First-principles data

We ran r²SCAN on the (001) surface of BaCu3O4 (Cmmm) and found that its surface ionization energy is 2.0 eV.